First-principles data

When Ag3YB (space group Pm-3m) is calculated with GGA-PBEsol, the unit cell volume is 86.36 Å³, the number of atoms in the cell is 5 and the volume per atom is 17.27 Å³.
We ran PET-OMAD-S+D3(BJ) (machine-learned potential) on Sc2Sb2S3Te3 (space group Pm) and found that its unit cell volume (10 atoms) is 247.8 Å³.
We ran PET-OMAD-S (machine-learned potential) on In4CdP4S (space group R3m) and found that its unit cell volume (hexagonal axes, 30 atoms) is 759.8 Å³.
We ran r²SCAN on In6Sr2BaO12 (space group P-6) and found that its unit cell volume (21 atoms) is 286.7 Å³.
We ran r2SCAN+rVV10 on HfInYTe5 (space group P31m) and found that its unit cell volume is 805.9 Å³ and its number of formula units Z is 3.
We ran optB88-vdW on CaRh3InGe (space group P-6m2) and found that its unit cell volume is 113.3 Å³, its number of atoms in the cell is 6 and its volume per atom is 18.88 Å³.
When PdRu6Nb5 (space group Immm) is calculated with GGA-PBEsol, the unit cell volume (Z = 2) is 366.2 Å³.
When GaCa3 (space group Fm-3m) is calculated with SevenNet-l3i5 (machine-learned potential), the unit cell volume is 480.2 Å³ and the number of atoms in the cell is 16.